compound & space group & method & remark & absorption threshold for vertical transitions at α = 1 μm⁻¹ [eV] & theoretical absorption onset energy minus bandgap [eV] & absorption threshold for vertical transitions at α = 10 μm⁻¹ [eV] & direct contribution to the absorption coefficient at 589 nm [per μm] & limiting efficiency of a 0.5-micrometre-thick solar cell based on the direct absorption spectrum [%] \\
\hline
BiCd₂SbO₆ & R3, no. 146 & r2SCAN shifted to the HSE06 gap & - & 3.62 & 0.38 & 3.92 & 0.00 & 0.7 \\
MgHgO₂ & C2/c, no. 15 & r2SCAN shifted to the HSE06 gap & - & 3.83 & 0.52 & 4.37 & 0.00 & 0.2 \\
Ca₂PbHgCl₈ & P2/m, no. 10 & r2SCAN+rVV10 shifted to the HSE06 gap & - & 4.10 & 0.37 & 4.20 & 0.00 & 0.0 \\
K3HoY2Se6 & C2/m & r2SCAN+rVV10 shifted to the HSE06 gap & 4f levels left out & 3.60 & 0.85 & 3.68 & 0.00 & 0.7 \\
Li2Ge3Br8 & C2/m & r2SCAN+rVV10 shifted to the HSE06 gap & - & 3.40 & 0.13 & 3.84 & 0.00 & 1.7 \\
SrSO₃ & P2₁/m, no. 11 & r2SCAN shifted to the HSE06 gap & - & 6.03 & 0.06 & 6.50 & 0.00 & 0.0 \\
RbKGa2H8 & R-3 & r2SCAN shifted to the HSE06 gap & - & 6.25 & 0.17 & 6.49 & 0.00 & 0.0 \\
C16H15FN2Pd & C2/c & r2SCAN+rVV10 shifted to the HSE06 gap & - & 3.94 & 0.13 & 4.69 & 0.00 & 0.1 \\
CdNiRhF₆ & P3̄1c, no. 163 & r2SCAN+U shifted to the HSE06 gap & - & 2.92 & 0.19 & 4.64 & 0.00 & 3.5 \\
Pm₂ScRhO₆ & P2₁/c, no. 14 & r2SCAN shifted to the HSE06 gap & 4f levels left out & 3.83 & 0.21 & 4.34 & 0.00 & 0.2 \\
KW₂O₅(AsO₄) & P2₁2₁2₁, no. 19 & r2SCAN shifted to the HSE06 gap & - & 4.00 & 0.53 & 4.51 & 0.00 & 0.3 \\
Ba₂BiAlS₅ & Pnma, no. 62 & r2SCAN shifted to the HSE06 gap + SOC & - & 3.01 & 0.10 & 3.21 & 0.00 & 4.3 \\